rev-vdW-DF2 run on AlSeF (P-1) finished: volume of the unit cell (Z = 2) = 114.9 Å³
GGA-PBEsol run on Na2Li2OTe (R-3m) finished: cell volume V (hexagonal axes) = 364.0 Å³, number of atoms in the cell = 18, volume per atom = 20.22 Å³
GGA-PBEsol run on Cd8Hg2TeS3Se6 (Pm) finished: cell volume V (20 atoms) = 557.4 Å³
r²SCAN+SOC run on Y3In2Al (P4/mmm) finished: unit cell volume (6 atoms) = 152.2 Å³, volume per atom = 25.37 Å³
r²SCAN+U run on TiV2O7 (Pa-3) finished: unit cell volume = 630.8 Å³, number of formula units Z = 4, volume per atom = 15.77 Å³
MACE-MPA-0 (machine-learned potential) run on L12 TiNi3 finished: volume of the unit cell = 47.03 Å³, number of atoms in the cell = 4
r²SCAN run on Li2CuAs (F-43m) finished: volume of the unit cell = 209.0 Å³, number of atoms in the cell = 16
PET-MAD-S 1.6+D3(BJ) (machine-learned potential) run on SrCoO6Br (P312) finished: unit cell volume = 110.4 Å³, number of atoms in the cell = 9, volume per atom = 12.27 Å³
r²SCAN+rVV10 run on Ba3Sn2O5(OH)4 (P-1) finished: unit cell volume (Z = 1) = 215.6 Å³
GGA-PBEsol run on wurtzstannite copper zinc tin selenide finished: volume of the conventional unit cell (Z = 2) = 363.5 Å³
r²SCAN run on Hf2N2Se (P-3m1) finished: cell volume = 74.87 Å³, number of atoms in the cell = 5, volume per atom = 14.97 Å³
r²SCAN+SOC run on Ba2Au4ZnGaIn2 (C222) finished: unit-cell volume (20 atoms) = 490.6 Å³
GGA-PBEsol run on LiSnAsTe (Pmn2_1) finished: cell volume V = 230.2 Å³, number of atoms in the cell = 8
r²SCAN+rVV10 run on Mg2Os(CN)6 (P-31m) finished: volume of the unit cell = 206.4 Å³, number of formula units Z = 1
r²SCAN+D3(BJ) run on Na2Ca2AsP (P-4m2) finished: unit cell volume (6 atoms) = 156.4 Å³
GGA-PBEsol run on Sc3HfCu2 (P4/mmm) finished: cell volume (Z = 1) = 110.3 Å³
PET-MAD-S 1.6+D3(BJ) (machine-learned potential) run on RbCaH2F (P4/mmm) finished: volume of the unit cell = 88.54 Å³, number of formula units Z = 1
rMS-RPBEl run on Nb3B4 (Immm) finished: conventional cell volume (14 atoms) = 146.4 Å³
SevenNet-0+D3(BJ) (machine-learned potential) run on Ta3VN4 (P-6m2) finished: unit cell volume = 82.83 Å³, number of formula units Z = 1
GGA-PBE run on TaV2CN2 (Amm2) finished: conventional cell volume (Z = 2) = 115.9 Å³
GGA-PBEsol run on silver tetrathiophosphate (Ag3PS4) (Pmn2_1) finished: conventional cell volume = 330.9 Å³, number of formula units Z = 2
revPBE run on cubic BZO (Pm-3m) finished: unit cell volume = 77.08 Å³, number of formula units Z = 1, volume per atom = 15.42 Å³
r²SCAN run on La2CrMoO6 (R-3) finished: unit cell volume (hexagonal axes) = 372.9 Å³, number of formula units Z = 3, volume per atom = 12.43 Å³
r²SCAN run on CaYPd4Al2 (P-6m2) finished: unit cell volume = 152.6 Å³, number of formula units Z = 1, volume per atom = 19.07 Å³